Calculated properties

Calculations on SrNiPd2In4 (space group R-3m) with r2SCAN yield a second-order elastic constant C11 of 137 GPa, a second-order elastic constant C12 of 62.4 GPa, a second-order elastic constant C13 of 36.6 GPa, a second-order elastic constant C33 of 77.3 GPa, a second-order elastic constant C44 of 29.1 GPa and a second-order elastic constant C14 of -17.9 GPa.

Calculations on tetragonal CuGeP2 (space group I-42d) (+1% biaxial strain in the (001) plane) with r2SCAN yield a minimum optical phonon frequency ω_min at the Γ point (imaginary modes negative) of 107.2 1/cm.